Ba2Mg4Bi3As (Cm, no. 8)
functional: DFT (PBEsol)
unit-cell volume: 630.4 Å³
number of atoms in the cell: 20

GeSn5N8 (I-4)
functional: DFT (PBE)
unit-cell volume: 410.3 Å³
number of formula units Z: 2

gold (Fm-3m, no. 225)
functional: MS2
unit-cell volume: 67.65 Å³
number of atoms in the cell: 4

Na2CO3 (C2/m)
functional: DFT (r2SCAN)
unit-cell volume: 270.7 Å³
number of atoms in the cell: 24
volume per atom: 11.28 Å³

Zr3NiCu2Al3 (P-62m, no. 189)
functional: DFT (LDA)
unit-cell volume (Z = 1): 139.6 Å³

Hf3ZrCN3 (I4mm)
functional: PET-OMat-S (machine-learned potential)
unit-cell volume (Z = 2): 192.2 Å³

A15 Nb3Sn (Pm-3n)
functional: BEEF-vdW
unit-cell volume: 151.0 Å³
number of formula units Z: 2

Zr4AsTe3 (P-6m2, no. 187)
functional: DFT (r2SCAN)
unit-cell volume (8 atoms): 186.8 Å³
volume per atom: 23.35 Å³

willemite-II silicon nitride
functional: TPSS
unit-cell volume (Z = 4): 270.4 Å³

TiRhCuGa (F-43m, no. 216)
functional: DFT (r2SCAN)
unit-cell volume: 220.6 Å³
number of formula units Z: 4

Sc2PbSnO6 (R-3)
functional: DFT (PBEsol)
unit-cell volume (hexagonal axes): 421.3 Å³
number of formula units Z: 3

Rb3Sb2Br9 (P-3m1, no. 164)
functional: BLYP
unit-cell volume (Z = 1): 601.9 Å³
volume per atom: 42.99 Å³

strontium disilicide (P4332, no. 212)
functional: r²SCAN+rVV10
unit-cell volume: 277.2 Å³
number of atoms in the cell: 12

Pt3S4 (R-3m, no. 166)
functional: vdW-DF-cx
unit-cell volume (hexagonal axes, Z = 3): 364.6 Å³

ReWS2Se2 (P3m1, no. 156)
functional: PBE+D3(BJ)
unit-cell volume (6 atoms): 110.0 Å³
volume per atom: 18.34 Å³

Sn2Sb3As3 (Fmm2, no. 42)
functional: BEEF-vdW
unit-cell volume: 913.3 Å³
number of atoms in the cell: 32

YZrP2 (C2/m, no. 12)
functional: hybrid DFT (HSE06)
unit-cell volume (Z = 2): 161.2 Å³

Hf3AlC (Cmcm, no. 63)
functional: DFT (r2SCAN)
unit-cell volume (Z = 4): 345.8 Å³

Ti2MnRu (Fm-3m)
functional: DFT (r2SCAN)
unit-cell volume (Z = 4): 223.8 Å³

MoPd2Au2 (P-3m1)
functional: rev-vdW-DF2
unit-cell volume: 80.43 Å³
number of atoms in the cell: 5
volume per atom: 16.09 Å³

BaSrHf3S8 (Cm, no. 8)
functional: r²SCAN+D3(BJ)
unit-cell volume (26 atoms): 676.8 Å³

Ba2TiNbS6 (P-3m1, no. 164)
functional: PET-OMAD-S (machine-learned potential)
unit-cell volume (10 atoms): 223.0 Å³

PtPd3Te5Se3 (P1, no. 1)
functional: rev-vdW-DF2
unit-cell volume: 277.0 Å³
number of formula units Z: 1

KNi2S2 (I4/mmm)
functional: PET-OMat-S (machine-learned potential)
unit-cell volume (10 atoms): 181.3 Å³

La2CdCu (Amm2, no. 38)
functional: SG4
unit-cell volume (8 atoms): 210.7 Å³

AuCuIn2Se4 (I-4, no. 82)
functional: SCAN+rVV10
unit-cell volume: 407.1 Å³
number of formula units Z: 2

SrCaNI (P-3m1, no. 164)
functional: DFT (PBEsol)
unit-cell volume (8 atoms): 191.6 Å³

schafarzikite (FeSb2O4)
functional: r²SCAN+U+rVV10
unit-cell volume: 437.4 Å³
number of formula units Z: 4

Pd3TeSSe4 (P3m1)
functional: r²SCAN+D3(BJ)
unit-cell volume (9 atoms): 179.7 Å³

Cu2GeSTe2 (Imm2, no. 44)
functional: DFT (PBEsol)
unit-cell volume (Z = 2): 278.4 Å³
volume per atom: 23.20 Å³

Ag2BrI (P63mc)
functional: r²SCAN+D3(BJ)
unit-cell volume: 236.2 Å³
number of formula units Z: 2
volume per atom: 29.52 Å³

PtGe (P63/mmc)
functional: DFT (PBEsol)
unit-cell volume (4 atoms): 67.79 Å³